1. Cd2Zn3Al (R-3m): DFT (r2SCAN) ρλ figure of merit for c-axis transport 7.068 10⁻¹⁶ Ω m²
2. rhombohedral ScCl3(0001)/hexagonal ZnO(0001)A heterointerface: r2SCAN+rVV10 with HSE06 band edges VBO (ScCl3 − ZnO) -0.412 eV, CBO (ScCl3 − ZnO) 2.22 eV